Calculated properties

We ran SCAN on AgSn intermetallic in Pmma (remark: doubtful: it includes the strain energy of another functional's geometry) and found that its formation energy per atom is 0.19 eV/atom.

When Hf2TiNiIr2Al3 in Amm2 is calculated with r²SCAN, the formation energy per atom is -0.88 eV/atom.

When Mg₅NiAu₆ intermetallic in Immm is calculated with r²SCAN, the formation energy per atom is -0.49 eV/atom.

When La₃ScAl₅Ga₆ intermetallic in F222 is calculated with PBEsol, the formation energy per atom is -0.54 eV/atom.

When Cs₂U₃ReO₁₂ (cesium uranium rhenium oxide) in R3̄m is calculated with r2SCAN+U, the formation energy per atom is -2.89 eV/atom.

When BaSrPt in P3m1 is calculated with r2SCAN+rVV10, the formation energy per atom is -0.64 eV/atom.

When NaGd₂RuO₆ (sodium gadolinium ruthenium oxide) in P2₁/c is calculated with r²SCAN, the formation energy per atom is -2.60 eV/atom.

When VCo₂Pt intermetallic in P4/mmm is calculated with r²SCAN (remark: doubtful), the formation energy per atom is -0.28 eV/atom.

We ran r²SCAN on LuZn₃P₃ (lutetium zinc phosphide) in P6₃/mmc and found that its formation energy per atom is -0.71 eV/atom.

When Ti₂AuC MAX phase is calculated with r²SCAN, the formation energy per atom is -0.73 eV/atom.

We ran r²SCAN on InMo3Te3 in P63/m and found that its formation energy per atom is -0.30 eV/atom.

When MnFe4Ni3 in Pmm2 is calculated with r²SCAN (remark: doubtful: it includes the strain energy of another functional's geometry), the formation energy per atom is 0.10 eV/atom.